Simulation summary

KZnP (P63/mmc)
functional: r2SCAN+rVV10
energy of formation: -0.58 eV/atom

magnesium pyrosulfate (MgS$_{2}$O$_{7}$) (Cm)
functional: hybrid DFT (HSE06)
energy of formation: -1.67 eV/atom

Th$_{2}$PtC$_{2}$ (I4/mmm)
functional: DFT (r2SCAN)
energy of formation: -0.71 eV/atom

K$_{3}$RhH$_{4}$F$_{10}$ (P$\bar{1}$)
functional: r2SCAN+rVV10
energy of formation: -2.24 eV/atom